Hg₂Sn₄S₃Te₃ in Pm by DFT-HSE06 -> unit cell volume 357.5 Å³, number of formula units Z 1
Rb₃KTe₂Br₈I₄ in Pm by PET-OMAD-S+D3(BJ) (machine-learned potential) -> unit cell volume (18 atoms) 611.8 Å³